Simulation summary

Calculations on AgNiP4O12 (space group C2/c) with HSE06 hybrid DFT yield a magnitude of the largest Ni magnetic moment within atomic spheres of 1.75 Bohr magnetons and a magnitude of the largest Ag magnetic moment within atomic spheres of 0.61 Bohr magnetons.
With r2SCAN+rVV10 shifted to the HSE06 gap, we obtain for FrK2Au3Sb2 (space group R-3m) a computed energy difference ΔE (absorption onset minus band gap) of 0.22 eV, a direct absorption onset at α = 10 μm⁻¹ of 2.03 eV, an α$_{dir}$(589 nm) of 19 per μm and an ideal solar conversion efficiency of a 0.5 micron thick PV cell without phonon-assisted absorption of 26.5 %.